Calculated properties

BaSrPb [F-43m, #216] / TASK / hole effective mass (harmonic mean over directions): 0.736 m₀
Y4Bi3As [Cmmm] / r2SCAN+rVV10 / ΔE<sub>f</sub>: -1.28 eV per atom
kesterite-type copper zinc silicon sulfide / DFT (r2SCAN) / ΔE<sub>f</sub>: -0.68 eV per atom
Sc<sub>6</sub>IrGa<sub>2</sub> [Immm, #71] / DFT (r2SCAN) / Sc-3d N(E<sub>F</sub>) per eV per Sc atom: 0.51 / Ir-5d N(E<sub>F</sub>) per eV per Ir atom: 0.094 / Ga-4s N(E<sub>F</sub>) per eV per Ga atom: 0.017 / Ga-4p N(E<sub>F</sub>) per eV per Ga atom: 0.41